DFT results

At the r2SCAN+rVV10 level, LiPF (P-3m1) shows a mean atomic volume of 13.8 Å^3/atom.

At the r2SCAN+rVV10 level, the Pm-3m lead titanate (100)/P-4m2 InGaP2(001) [zincblende (100)] interface shows a W_sep of 1.30 J m-2, a minimum atom–atom distance between film and substrate of 1.87 Å and a dipole-induced potential shift at the interface of -0.54 eV.

At the PET-OMat-S (machine-learned potential) level, the Re-Cu-In compound ReCu4In (F-43m, cubic) (constrained to the MnCu4In lattice) shows a lowest optical phonon frequency at Γ (imaginary shown as negative) of 64.80 cm⁻¹.

According to r²SCAN, gamma-copper molybdate (evaluated at temperature T = 300 K) has an upper cut-off frequency enclosing 50% of the integrated spectral thermal conductivity κ(ω) of 50 cm⁻¹ and an upper cut-off frequency enclosing 90% of the integrated spectral thermal conductivity κ(ω) of 205 cm⁻¹.